AlPd5 (C2/m) | GGA-PBEsol (remark: without LO-TO splitting) | highest phonon wavenumber at q = 0 (without LO–TO splitting) 245 cm⁻¹
Au3Ca3Ge (C2/m) | r²SCAN | V_zz(Ge) 6.17 ×10²¹ V/m² | asymmetry parameter η of the Ge EFG tensor 0.23 | abs(C_Q) for Ge 29.2 MHz | frequency of the uppermost Ge NQR line 4.85 MHz
ordered Ba0.6Ca0.4 (Cmcm) | r²SCAN | C11 21.0 GPa | C12 9.7 GPa | C13 1.9 GPa | C22 22.9 GPa | C23 3.9 GPa | C33 23.1 GPa
Nb2Ir2InSb (I-42d), holes | HSE06+SOC | Seebeck coefficient S at T = 600 K and doping concentration 1e+18 cm⁻³ 560 μV/K | Seebeck coefficient S at T = 600 K and doping concentration 1e+19 cm⁻³ 364 μV/K | Seebeck coefficient S at T = 600 K and doping concentration 1e+20 cm⁻³ 185 μV/K | Seebeck coefficient S at T = 600 K and doping concentration 1e+21 cm⁻³ 96 μV/K
face-centered cubic gold | r²SCAN | electron-phonon coupling constant λ 0.210 | mean free path l_e of conduction electrons at room temperature 30.73 nm; vs measured: electron–phonon coupling constant 0.13 (femtosecond pump-probe reflectivity)
amorphous Al46Hf32Mg22 oxide | r²SCAN with HSE06's shift (remark: a learned potential made the glass) | calculated optical gap E_opt from Tauc extrapolation 5.793 eV | n(633 nm) 1.820
Bi4Te3Se3 (R3m), (11-20) surface | r²SCAN+rVV10 | γ_surf 0.57 J m⁻²
C11H11Cl4N3OPd (P-1) | r²SCAN+rVV10 shifted to the HSE06 gap | refractive index in the long-wavelength limit 1.90 | ε_∞ 3.61 | refractive index n (λ = 589 nm) 1.98 | double refraction at long wavelengths 0.385 | refractive-index anisotropy at 589 nm 0.430 | V_d 12
InRh2Fe (P4/mmm), at 6 GPa | GGA-PBEsol | magnetic moment 1.05 μB per atom
HgPb2SeTe2 (P1) | HSE | formation enthalpy -0.38 eV atom⁻¹
Zr4C3Te2 (P-3m1) | r²SCAN | average volume per atom 18.3 Å³ per atom
Al4Cu2Ti3 (C2/m), (0 0 1) slab, 20.3 Å thin film | BEEF-vdW (remark: doubtful: it includes the strain energy of another functional's geometry) | γ_surf 1.71 J m⁻²
CeNa2SbSe4 (P2/m) | r²SCAN+rVV10 | μ_0M 0.055 T
ordered Cs0.5K0.125Rb0.375CdSb0.5As0.5 (P1) | MACE-MPA-0 (machine-learned potential) | average volume per atom 34.9 Å³ per atom
In5Ir3Ca2 (Cmc21) | r²SCAN | density of states at the Fermi energy 0.44 per eV per atom
Bi3AsSe3 (P21/m) | r²SCAN+rVV10 | ΔE(VB1–VB2) 0.20 eV
Mg2YIn5O2 (I4/mmm) | MACE-MPA-0 (machine-learned potential) (remark: doubtful: the cell and its end members may not have kept one structure) | energy of mixing ΔE_mix (reference states: MgY3O and MgIn3O, both in space group Pm-3m) -103.4 meV atom⁻¹
Fe14O15 (P-1) | r²SCAN+U | average volume per atom 10.3 Å³ per atom
In5SnBi2 (Pbam) | r²SCAN+rVV10 | ε_1 at 633 nm -32 | imaginary relative permittivity (2nk) at 633 nm 25
ThSrRb2Se4 (P2/m) | r²SCAN+rVV10 | average volume per atom 33.4 Å³ per atom
RuKCsO4 (P21/m) | r²SCAN | maximum spin moment within an atomic sphere 0.80 Bohr magnetons
CoFe9Mn2 (P-6m2) | MEAM (force field) | Hill-averaged shear modulus G_H 46.71 GPa | E_VRH 128.5 GPa | C11 236.4 GPa | C12 149.6 GPa | C13 123.6 GPa | C33 278.4 GPa
NbTiC2 (P4/mmm) | r²SCAN | resistivity temperature coefficient α at room temperature 0.46 % per K | ρ(77 K) 1.3 μΩ cm | 300 K resistivity of a 8 nm line along the most conductive of the three axes 22 μΩ cm | 300 K current-weighted mean free path of conduction electrons 5.8 nm | Drude relaxation time at room temperature 7.5 fs | electronic part of the thermal conductivity at room temperature derived from the electrical resistivity via the W–F law 41 W/(m K)
ReCaBaN3 (P63/mmc) | r²SCAN shifted to the HSE06 gap | refractive index in the long-wavelength limit 2.26 | ε_∞ 5.11 | refractive index n (λ = 589 nm) 2.35 | double refraction at long wavelengths 0.095 | refractive-index anisotropy at 589 nm 0.089 | V_d 19